{"compound": "hexagonal LuAuSi", "space_group": "P-6m2, #187", "method": "MS0", "cell volume V [Å³]": 110.7, "number of atoms in the cell": 6}
{"compound": "GeP", "space_group": "I4mm", "method": "r2SCAN+rVV10", "cell volume V (Z = 6) [Å³]": 213.0}